DFT results

When the Mg-Mn-Pd compound MgMn3Pd6 (space group #2) is calculated with DFT (r2SCAN), the cell volume is 300.2 Å³ and the number of atoms in the cell is 20.
When spinel cadmium chromium sulfide (space group #227) is calculated with MACE-MPA-0 (machine-learned potential), the volume of the unit cell (Z = 8) is 1100 Å³ and the volume per atom is 19.65 Å³.
We ran PET-MAD-S 1.6 (machine-learned potential) on the Nb-Sn compound NbSn2 (space group #70) and found that its volume of the conventional unit cell is 1077 Å³ and its number of formula units Z is 16.
We ran DFT (PBEsol) on the Ti-Al compound Ti3Al5 (space group #65) and found that its volume of the unit cell is 250.7 Å³, its number of atoms in the cell is 16 and its volume per atom is 15.67 Å³.
We ran r²SCAN+D4 on Sb3AsTe6 (space group Cm) and found that its unit cell volume (Z = 2) is 640.0 Å³.
We ran DFT (PBE) on NiFe (space group Pm-3m) and found that its unit-cell volume (2 atoms) is 23.24 Å³.
We ran EAM (force field) on the Ni-Pd compound NiPd5 (space group #189) and found that its unit cell volume (Z = 1) is 86.07 Å³.
When InGa4As4Sb (space group #44) is calculated with PET-MAD-S 1.6 (machine-learned potential), the unit-cell volume (20 atoms) is 501.9 Å³.
When TbSc2NiC4 (terbium scandium nickel carbide) (space group #12) is calculated with DFT (PBE), the unit-cell volume (Z = 4) is 387.5 Å³.
We ran r²SCAN+D3(BJ)-ATM on Zn5Ir6Al (space group Immm) and found that its unit cell volume is 322.1 Å³ and its number of formula units Z is 2.
When Ge2Si (space group Fm-3m) is calculated with hybrid DFT (HSE06) (remark: doubtful: it relaxed to a cell whose proportions differ from the given one's by over 8%), the cell volume is 232.5 Å³ and the number of formula units Z is 4.
When Al3Ga3N3P2As (space group P1) is calculated with DFT (r2SCAN), the volume of the conventional unit cell is 367.8 Å³ and the number of formula units Z is 2.
When ThFeCo3B (thorium iron cobalt boride) (space group #191) is calculated with DFT (r2SCAN), the unit cell volume (12 atoms) is 153.2 Å³ and the volume per atom is 12.77 Å³.
We ran DFT (r2SCAN) on PrVO3 (praseodymium vanadium oxide) (space group #221) (remark: doubtful) and found that its unit-cell volume (5 atoms) is 58.19 Å³ and its volume per atom is 11.64 Å³.
We ran rev-vdW-DF2 on In2Ga2SSe3 (space group #6) and found that its volume of the unit cell is 211.9 Å³ and its number of atoms in the cell is 8.
We ran hybrid DFT (HSE06) on KCuZrS3 (potassium copper zirconium sulfide) (space group #11) and found that its unit cell volume (12 atoms) is 272.4 Å³.
We ran DFT (PBEsol) on ThSi2-type yttrium disilicide and found that its unit-cell volume is 224.4 Å³, its number of formula units Z is 4 and its volume per atom is 18.70 Å³.
When lanthanum oxyfluoride (LaOF) (space group #216) is calculated with optB88-vdW, the conventional cell volume is 191.8 Å³ and the number of formula units Z is 4.
We ran DFT (PBE) on Ca3Sc2Ni13 (space group R-3m) and found that its unit-cell volume (hexagonal axes) is 763.6 Å³ and its number of formula units Z is 3.
We ran DFT (PBEsol) on vanadium dioxide (VO2) (space group #225) and found that its conventional cell volume (12 atoms) is 103.6 Å³ and its volume per atom is 8.635 Å³.
When Ni2AlO4 (space group P4332) is calculated with DFT (r2SCAN), the conventional cell volume (Z = 8) is 529.8 Å³ and the volume per atom is 9.460 Å³.
When MgZn2S3 (magnesium zinc sulfide) (space group #156) is calculated with DFT (LDA), the unit cell volume is 238.3 Å³ and the number of formula units Z is 2.
We ran AM05 on Pb4SiGe3 (space group #156) and found that its cell volume is 254.9 Å³ and its number of formula units Z is 1.
When KAs4O6Cl (space group P6/mmm) is calculated with DFT (PBEsol), the cell volume (Z = 1) is 213.9 Å³ and the volume per atom is 17.82 Å³.